First-principles data

* Ga2Mg7Pd2 (C2/m): r2SCAN meta-GGA unit-cell volume (22 atoms) 404.8 Å³